Computed values

## ZnZrF<sub>6</sub> (R-3)
DFT (r2SCAN) results
constant-volume heat capacity at 50 K: 40.0 J/(mol K)
constant-volume heat capacity at 100 K: 92.8 J/(mol K)
constant-volume heat capacity at 200 K: 146.4 J/(mol K)
constant-volume heat capacity at 298 K: 169.6 J/(mol K)
constant-volume heat capacity at 600 K: 190.4 J/(mol K)
constant-volume heat capacity at 1000 K: 196.0 J/(mol K)

## MgSnN2 (R-3m)
r2SCAN, harmonic, at constant volume results
constant-volume heat capacity at 298 K (r2SCAN, harmonic approximation): 76.4 J/(mol K)